RbK2CdBr5 (space group I4/mcm) by r2SCAN+rVV10 => me* (DOS) 0.46 m_0, effective density of states in the conduction band at 300 K 7.8e+18 per cm³, energy offset of the second conduction band from the first 1.04 eV, hole mass 3.8 m_0, valence-band density-of-states effective mass 3.0 m_0, NV (300 K) 1.3e+20 per cm³
C14H24Cu2O22 (space group P-1) by r2SCAN+rVV10 => me* (DOS) 13 m_0, effective density of states in the conduction band at 300 K 1.1e+21 per cm³, energy separation to the next conduction band of the same spin 0.00 eV, ΔE from CBM to opposite-spin CBM 2.60 eV, hole mass 15 m_0, valence-band density-of-states effective mass 7.7 m_0
Na5HfAs3 (space group P21/c) by r²SCAN => me* (DOS) 8.7 m_0, effective density of states in the conduction band at 300 K 6.4e+20 per cm³, energy offset of the second conduction band from the first 0.00 eV, hole mass 1.5 m_0, valence-band density-of-states effective mass 2.5 m_0, NV (300 K) 9.6e+19 per cm³
C20H14N4 (space group P-1) by r2SCAN+rVV10 => me* (DOS) 6.6 m_0, effective density of states in the conduction band at 300 K 4.3e+20 per cm³, energy offset of the second conduction band from the first 1.30 eV, hole mass 3.7 m_0, valence-band density-of-states effective mass 4.3 m_0, NV (300 K) 2.2e+20 per cm³
C6H24N4O8 (space group P-1) by r2SCAN+rVV10 => me* (DOS) 2.9 m_0, effective density of states in the conduction band at 300 K 1.3e+20 per cm³, energy offset of the second conduction band from the first 0.87 eV, hole mass 31 m_0, valence-band density-of-states effective mass 19 m_0, NV (300 K) 2.1e+21 per cm³
K2AuPO4 (space group P21/m) by r²SCAN => me* (DOS) 1.1 m_0, effective density of states in the conduction band at 300 K 3e+19 per cm³, energy offset of the second conduction band from the first 0.66 eV, hole mass 0.53 m_0, valence-band density-of-states effective mass 5.1 m_0, NV (300 K) 2.9e+20 per cm³
AgBi3O6 (space group P2/m) by r²SCAN => me* (DOS) 2.3 m_0, effective density of states in the conduction band at 300 K 8.6e+19 per cm³, energy offset of the second conduction band from the first 2.78 eV, hole mass 3.2 m_0, valence-band density-of-states effective mass 6.0 m_0, NV (300 K) 3.7e+20 per cm³
LaCuS2 (space group Pnma) by r²SCAN => me* (DOS) 2.8 m_0, effective density of states in the conduction band at 300 K 1.2e+20 per cm³, energy offset of the second conduction band from the first 0.00 eV, hole mass 1.9 m_0, valence-band density-of-states effective mass 3.7 m_0, NV (300 K) 1.8e+20 per cm³
LiCo2TeO6 (space group P1) by r2SCAN+U => me* (DOS) 4.8 m_0, effective density of states in the conduction band at 300 K 2.6e+20 per cm³, energy separation to the next conduction band of the same spin 0.12 eV, ΔE from CBM to opposite-spin CBM 1.43 eV, hole mass 6.5 m_0, valence-band density-of-states effective mass 6.8 m_0
PtSe2O5 (space group C2/c) by r2SCAN+rVV10 => me* (DOS) 3.0 m_0, effective density of states in the conduction band at 300 K 1.3e+20 per cm³, energy offset of the second conduction band from the first 0.61 eV, hole mass 0.99 m_0, valence-band density-of-states effective mass 6.0 m_0, NV (300 K) 3.7e+20 per cm³
C2H4N4 (space group Cc) by r2SCAN+rVV10 => me* (DOS) 11 m_0, effective density of states in the conduction band at 300 K 8.7e+20 per cm³, energy offset of the second conduction band from the first 0.03 eV, hole mass 15 m_0, valence-band density-of-states effective mass 17 m_0, NV (300 K) 1.7e+21 per cm³
MnPd3O8 (space group R-3m) by r²SCAN => me* (DOS) 4.3 m_0, effective density of states in the conduction band at 300 K 2.3e+20 per cm³, energy separation to the next conduction band of the same spin 0.00 eV, hole mass 12 m_0, valence-band density-of-states effective mass 14 m_0, NV (300 K) 1.4e+21 per cm³
Tl2HgPaBr6 (space group P1) by r2SCAN+rVV10 => me* (DOS) 5.0 m_0, effective density of states in the conduction band at 300 K 2.8e+20 per cm³, energy separation to the next conduction band of the same spin 0.02 eV, ΔE from CBM to opposite-spin CBM 0.41 eV, valence-band density-of-states effective mass 18 m_0, NV (300 K) 1.8e+21 per cm³
Cs5AsP4S12 (space group P42/m) by r2SCAN+rVV10 => me* (DOS) 3.4 m_0, effective density of states in the conduction band at 300 K 1.6e+20 per cm³, energy offset of the second conduction band from the first 0.00 eV, hole mass 2.4 m_0, valence-band density-of-states effective mass 3.2 m_0, NV (300 K) 1.4e+20 per cm³
Na2LiAlSb2 (space group Ibam) by r2SCAN+rVV10 => me* (DOS) 0.91 m_0, effective density of states in the conduction band at 300 K 2.2e+19 per cm³, energy offset of the second conduction band from the first 0.79 eV, hole mass 0.51 m_0, valence-band density-of-states effective mass 1.6 m_0, NV (300 K) 5.2e+19 per cm³
KBeAsO4 (space group I-4) by r²SCAN => me* (DOS) 0.56 m_0, effective density of states in the conduction band at 300 K 1.1e+19 per cm³, energy offset of the second conduction band from the first 3.37 eV, hole mass 4.2 m_0, valence-band density-of-states effective mass 6.2 m_0, NV (300 K) 3.9e+20 per cm³
Ba2Ga2SiO7 (space group P21) by r²SCAN => me* (DOS) 0.42 m_0, effective density of states in the conduction band at 300 K 6.8e+18 per cm³, energy offset of the second conduction band from the first 1.81 eV, hole mass 8.4 m_0, valence-band density-of-states effective mass 13 m_0, NV (300 K) 1.1e+21 per cm³
Li2MgZnCl6 (space group R3) by r²SCAN => me* (DOS) 0.61 m_0, effective density of states in the conduction band at 300 K 1.2e+19 per cm³, energy offset of the second conduction band from the first 2.64 eV, hole mass 3.1 m_0, valence-band density-of-states effective mass 7.9 m_0, NV (300 K) 5.6e+20 per cm³
FrNi2Se3 (space group R-3m) by r2SCAN+rVV10 => me* (DOS) 0.97 m_0, effective density of states in the conduction band at 300 K 2.4e+19 per cm³, energy offset of the second conduction band from the first 0.50 eV, hole mass 3.3 m_0, valence-band density-of-states effective mass 10 m_0, NV (300 K) 8.5e+20 per cm³
Cs2SiSeS2 (space group C2/m) by r2SCAN+rVV10 => me* (DOS) 1.7 m_0, effective density of states in the conduction band at 300 K 5.5e+19 per cm³, energy offset of the second conduction band from the first 0.33 eV, hole mass 3.4 m_0, valence-band density-of-states effective mass 3.4 m_0, NV (300 K) 1.6e+20 per cm³
HgAl2Po4 (space group I-4) by r2SCAN+rVV10 => me* (DOS) 0.074 m_0, effective density of states in the conduction band at 300 K 5e+17 per cm³, energy offset of the second conduction band from the first 1.32 eV, hole mass 0.45 m_0, valence-band density-of-states effective mass 0.98 m_0, NV (300 K) 2.4e+19 per cm³
ZnBeS2 (space group R3m) by r²SCAN => me* (DOS) 0.95 m_0, effective density of states in the conduction band at 300 K 2.3e+19 per cm³, energy offset of the second conduction band from the first 0.86 eV, hole mass 0.68 m_0, valence-band density-of-states effective mass 1.6 m_0, NV (300 K) 5.3e+19 per cm³
Ba2InO3I (space group P4/nmm) by r2SCAN+rVV10 => me* (DOS) 0.39 m_0, effective density of states in the conduction band at 300 K 6e+18 per cm³, energy offset of the second conduction band from the first 0.15 eV, hole mass 1.6 m_0, valence-band density-of-states effective mass 3.3 m_0, NV (300 K) 1.5e+20 per cm³
CH7NO (space group Pbca) by r2SCAN+rVV10 => me* (DOS) 1.0 m_0, effective density of states in the conduction band at 300 K 2.7e+19 per cm³, energy offset of the second conduction band from the first 0.05 eV, hole mass 7.2 m_0, valence-band density-of-states effective mass 8.5 m_0, NV (300 K) 6.2e+20 per cm³